Computed values

Crystal & Symmetry & Case & Theory & Remark & Defect formation energy E^f for a mid-gap Fermi level [eV] \\
\hline
BeAl2SiN4 & I-42m, #121 & Ga-on-Be substitution, in the growth that favours it most & r²SCAN with HSE06 band edges & - & -0.79 \\
orthorhombic BiSbSe3 & Pnma & Bi vacancy, in the growth that favours it most & r²SCAN+rVV10 with HSE06 band edges & further charges may be stable & 1.03 \\
GaAlP2 & I-42d, #122 & Si-on-Al substitution, in the growth that favours it most & r²SCAN with HSE06 band edges & - & 0.02 \\
AgCuHgGeS4 & I-4, #82 & Al-on-Ge substitution, in the growth that favours it most & r²SCAN with HSE06 band edges & - & 0.67 \\
K2LiInAs2 & Cmce, #64 & K-on-Li antisite defect, in the growth that favours it most & r²SCAN+rVV10 with HSE06 band edges & - & 0.85 \\
MgPdPt2O6 & Cmmm, #65 & Pd-on-Pt antisite defect, in equilibrium with the phases into which the crystal would decompose & r²SCAN with HSE06 band edges & further charges may be stable & 0.41 \\
Mg2ZnP2 & P3m1, #156 & H in an interstitial position, in the growth that favours it most & r²SCAN with HSE06 band edges & - & 1.48 \\
ZnAlAsSe & R3m, #160 & Al-on-Zn antisite defect, in the growth that favours it most & r²SCAN with HSE06 band edges & - & 0.11 \\
Al7BN8 & Cm, #8 & Ta-on-Al substitution, site 4b at 0.34 0.24 0.17, in the growth that favours it most & r²SCAN with HSE06 band edges & - & 1.44 \\
Ca5SeS4 & C2/m, #12 & F-on-Se substitution, in the growth that favours it most & r²SCAN with HSE06 band edges & - & -0.38 \\
CdAlSbTe & R3m & Pm on Cd's site, in the growth that favours it most & r²SCAN+rVV10 with HSE06 band edges & further charges may be stable & 1.94 \\
Na2SiO2(OH)2·4H2O & P-1 & O vacancy, site 2i at 0.38 0.15 0.16, in the growth that favours it most & r²SCAN+rVV10 with HSE06 band edges & further charges may be stable & 2.41 \\
quartz-type gallium(III) phosphate & - & H in an interstitial position, in the growth that favours it most & r²SCAN with HSE06 band edges & - & 1.16 \\
MgCd4Te5 & R3m & interstitial Te, in the growth that favours it most & r²SCAN+rVV10 with HSE06 band edges & - & 1.71 \\
hexagonal cadmium monosulfide & - & Ag-on-Cd substitution, in the growth that favours it most & r²SCAN+rVV10 with HSE06 band edges & further charges may be stable & 0.68 \\
tetragonal diindium trisulfide & - & Zn-on-In substitution, site 8e at 0 0.25 0.2, in the growth that favours it most & r²SCAN with HSE06 band edges & - & 0.68 \\